{"formula": "rhombohedral Ho6OsO12", "sg": "No. 148", "xc": "r²SCAN", "average volume per atom [A^3/atom]": 13.2}
{"formula": "rhombohedral Ti2V2W3", "sg": "No. 166", "xc": "r²SCAN", "average Bader volume of Ti [Å^3]": 10.3, "average Bader volume of V [Å^3]": 12.1, "average Bader volume of W [Å^3]": 21.0}
{"formula": "monoclinic SnGe4Se5", "sg": "No. 12", "xc": "SevenNet-l3i5 (machine-learned potential)", "G_VRH [GPa]": 31.40, "Hill-averaged Young's modulus [GPa]": 79.22, "Poisson's ratio (Hill)": 0.261, "isotropic aggregate VP [km/s]": 4.175, "aggregate shear-wave velocity VS [km/s]": 2.373, "Debye temperature ΘD from the average sound velocity [K]": 272.5}
{"formula": "orthorhombic YNi2Cu10", "sg": "No. 69", "xc": "r²SCAN", "average Bader volume of Y [Å^3]": 14.3, "average Bader volume of Ni [Å^3]": 12.1, "average Bader volume of Cu [Å^3]": 12.6}
{"formula": "tetragonal NaInPo2", "sg": "No. 140", "xc": "r²SCAN+rVV10", "average volume per atom [A^3/atom]": 33.0}
{"formula": "tetragonal PdCrGeO6", "sg": "No. 102", "xc": "r²SCAN + spin-orbit coupling", "magnetic anisotropy energy density [MJ/m³]": 0.12, "magnetic anisotropy ΔE [meV per magnetic atom]": 0.067}
{"formula": "PbEu2I6", "sg": "R-3m", "case": "151Eu Mössbauer spectrum", "xc": "r²SCAN+rVV10", "chemical isomer shift of europium with respect to EuF3 [mm/s]": -13.2, "nuclear quadrupole coupling constant of europium [mm/s]": 1.13, "EFG Vzz (Eu) [×10²¹ V/m²]": 0.90, "ηQ(Eu)": 0.00}
{"formula": "orthorhombic HoRuB2", "sg": "No. 62", "xc": "anisotropic Eliashberg theory in PBEsol", "anisotropic Eliashberg Tc [K]": 16.4}